Computed values

* CaPb₂S₃ (space group No. 71): r2SCAN+rVV10 volume of the conventional unit cell 302.6 Å³, number of formula units Z 2
* skutterudite LaRu₄P₁₂: DFT-PBE volume of the conventional unit cell 533.1 Å³, number of formula units Z 2, volume per atom 15.68 Å³
* Ta₃TiC₂Ge₂ (space group No. 156): DFT-r2SCAN volume of the conventional unit cell 111.5 Å³, number of formula units Z 1
* Zr₂Mo (space group No. 164): EAM (force field) volume of the conventional unit cell 119.9 Å³, number of atoms in the cell 6